Simulation summary

- AuCu2Ca6 in Immm: r2SCAN unit-cell volume 1030 Å³, number of formula units Z 4
- Zn4Cu2PtRh in I4/mmm: r2SCAN unit-cell volume 211.4 Å³, number of formula units Z 2
- AlAgZr2 in Pmmm: r2SCAN unit-cell volume 78.00 Å³, number of atoms in the cell 4
- AgCu2Pd4H3 in I4mm: r2SCAN+rVV10 unit-cell volume 212.8 Å³, number of formula units Z 2
- Cu2PtNiAl4 in P4/mmm: PBEsol unit-cell volume 103.4 Å³, number of formula units Z 1, volume per atom 12.92 Å³
- Ag2SiP2 in I-42d: HSEsol unit-cell volume 357.2 Å³, number of formula units Z 4
- SrC3 in P21/c: r2SCAN+rVV10 unit-cell volume (Z = 8) 485.8 Å³
- α-TeO2 in P41212: AM05 unit-cell volume 179.6 Å³, number of formula units Z 4
- Sn4Ge3C in P-43m: PBE unit-cell volume 207.9 Å³, number of atoms in the cell 8
- AlPd2Nb in P4/mmm: HISS unit-cell volume 59.81 Å³, number of atoms in the cell 4
- gallium(III) telluride in Cc: PBE unit-cell volume (20 atoms) 659.0 Å³
- CsPSO6 in P21/m: r2SCAN+rVV10 unit-cell volume (Z = 2) 257.0 Å³